First-principles data

compound & symmetry & experimental value & functional & result \\
\hline
CrB2 & P63/mmc & CrB2 (P6/mmm): Sommerfeld coefficient 13.59 mJ/(mol K²), density 5.22 g/cm³ (pycnometry) & DFT-r2SCAN & energy above hull 11 meV/atom; cohesive energy 5.63 eV/atom; states at Fermi level 0.29 per eV per atom; unenhanced Sommerfeld coefficient 2.07 mJ/(mol K²); density 5.26 g/cm³ \\
MnV$_2$Ti$_2$ & I4/mmm, No. 139 & - & DFT-r2SCAN & energy above hull 83 meV/atom; cohesive energy 4.40 eV/atom; states at Fermi level 1.21 per eV per atom; unenhanced Sommerfeld coefficient 14.25 mJ/(mol K²); density 5.70 g/cm³ \\
AlIn$_2$Sc$_5$ & I4/mmm, No. 139 & - & DFT-r2SCAN & energy above hull 84 meV/atom; cohesive energy 3.96 eV/atom; states at Fermi level 0.60 per eV per atom; unenhanced Sommerfeld coefficient 11.36 mJ/(mol K²); density 4.49 g/cm³ \\
Mn$_2$NpGe$_2$ & I4/mmm, No. 139 & - & DFT-r2SCAN & energy above hull 0.0 meV/atom; cohesive energy 4.23 eV/atom; states at Fermi level 0.30 per eV per atom; unenhanced Sommerfeld coefficient 3.50 mJ/(mol K²); density 8.85 g/cm³; formation energy with spin-orbit coupling -0.485 eV/atom \\
RuPt6Zn & P4/mmm & - & DFT-r2SCAN & energy above hull 29 meV/atom; cohesive energy 5.41 eV/atom; states at Fermi level 0.79 per eV per atom; unenhanced Sommerfeld coefficient 14.88 mJ/(mol K²); density 18.54 g/cm³; formation energy with spin-orbit coupling -0.164 eV/atom \\
PdRh$_6$Ti$_5$ & Immm, No. 71 & - & DFT-r2SCAN & energy above hull 12 meV/atom; cohesive energy 5.82 eV/atom; states at Fermi level 0.65 per eV per atom; unenhanced Sommerfeld coefficient 18.2 mJ/(mol K²); density 9.12 g/cm³ \\
La$_8$As$_4$Se$_3$ & C2/m, No. 12 & - & r²SCAN+rVV10 & energy above hull 44 meV/atom; cohesive energy 5.51 eV/atom; states at Fermi level 0.50 per eV per atom; unenhanced Sommerfeld coefficient 17.7 mJ/(mol K²); density 6.00 g/cm³ \\
Pd4InSn12 & Im-3 & - & DFT-r2SCAN & energy above hull 98 meV/atom; cohesive energy 3.57 eV/atom; states at Fermi level 0.38 per eV per atom; unenhanced Sommerfeld coefficient 15.1 mJ/(mol K²); density 7.64 g/cm³; formation energy with spin-orbit coupling -0.156 eV/atom \\